[r²SCAN] Ga2O3 (R3m): E_f = -2.00 eV/atom; vs experiment: Ga2O3 (C2/m): formation enthalpy = -1089 kJ/mol (298.15 K)
[r²SCAN+rVV10] non-crystalline Ge–Te–S (19 at.% Ge, 43 at.% Te and 38 at.% S) (remark: a learned potential made the glass; the alloy has partly unmixed; its conductivities tend to be high): minimum thermal conductivity at room temperature (Cahill-Pohl model) = 0.28 W m⁻¹ K⁻¹, high-temperature k_min from the Cahill model = 0.28 W m⁻¹ K⁻¹, longitudinal sound speed cL = 2.41 km/s, transverse speed of sound = 1.32 km/s